{"formula": "WHf3S4Se4", "sg": "#160", "xc": "SevenNet-l3i5 (machine-learned potential)", "unit-cell volume (hexagonal axes, 36 atoms) [Å³]": 850.0}
{"formula": "In3Ga2AlSb6", "sg": "#21", "xc": "WC", "unit-cell volume (Z = 2) [Å³]": 768.3}
{"formula": "CeNiF6", "sg": "#148", "xc": "r2SCAN+U", "unit-cell volume (hexagonal axes) [Å³]": 361.0, "number of formula units Z": 3}
{"formula": "PNO5", "sg": "#11", "xc": "r2SCAN+rVV10", "unit-cell volume (28 atoms) [Å³]": 316.1}
{"formula": "AgPbSeF", "sg": "#129", "xc": "r2SCAN+rVV10", "unit-cell volume (Z = 2) [Å³]": 158.9, "volume per atom [Å³]": 19.86}
{"formula": "β-potassium ditelluride", "xc": "r2SCAN+rVV10", "unit-cell volume (8 atoms) [Å³]": 324.8}
{"formula": "Mg3Cd4S5Se2", "sg": "R3m", "xc": "r2SCAN", "unit-cell volume (hexagonal axes, 42 atoms) [Å³]": 1060}
{"formula": "Hf6Os5Au2", "sg": "#139", "xc": "r2SCAN", "unit-cell volume [Å³]": 451.4, "number of formula units Z": 2, "volume per atom [Å³]": 17.36}
{"formula": "BeMg3S4", "sg": "I-42m", "xc": "PET-OMat-S (machine-learned potential)", "unit-cell volume (16 atoms) [Å³]": 330.4}
{"formula": "Pb5CdSe6", "sg": "#12", "xc": "PET-OMat-S (machine-learned potential)", "unit-cell volume (24 atoms) [Å³]": 695.2, "volume per atom [Å³]": 28.97}
{"formula": "Sr4SnN4", "sg": "P-1", "xc": "r2SCAN", "unit-cell volume [Å³]": 347.9, "number of atoms in the cell": 18}
{"formula": "ordered Ta0.5Nb0.5P", "sg": "#25", "xc": "r2SCAN", "unit-cell volume (8 atoms) [Å³]": 126.8}